{"compound": "TiW3CN3", "space_group": "Amm2, #38", "method": "r2SCAN", "formation energy [eV per atom]": -0.67}
{"compound": "TiPd", "space_group": "P4/nmm, #129", "method": "AM05", "remark": "doubtful", "mean Fermi velocity [10⁵ m/s]": 2.236}
{"compound": "Te(10-10) covered by MgBr2(0001)", "method": "r2SCAN+rVV10 with HSE06 band edges", "valence offset (film less substrate) [eV]": -3.30, "conduction offset (film less substrate) [eV]": 1.75}
{"compound": "Mg4P6N12Se (211)", "space_group": "I-43m, #217", "system": "terminated by a half-occupied layer of N, with 2 P beneath, from the bulk band edges", "method": "HSE06", "surface ionization energy [eV]": 7.91}